Calculated properties

Nb$_{5}$C$_{4}$N (space group R-3m), S dopant on a N site (S$_{\mathrm{N}}$), substituted fraction x = 1/4 by MACE-MPA-0 (machine-learned potential) → substitution energy E$_{sub}$ 1.48 eV
Nb$_{2}$WMo$_{4}$ (space group R3m), vanadium dopant on a Mo site (next to 4 Mo and 4 Nb), substituted fraction x = 1/16 by MACE-MPA-0 (machine-learned potential) → substitution energy E$_{sub}$ -0.07 eV
β-tungsten monoboride (space group Cmcm), Al dopant on a B site (Al$_{\mathrm{B}}$), substituted fraction x = 1/14 by SOGGA → substitution energy E$_{sub}$ 3.19 eV
Ge3Si7C2 (space group Cm), B substituting for C (next to 2 Ge and 2 Si), 1 in 6 by r2SCAN → substitution energy E$_{sub}$ -0.52 eV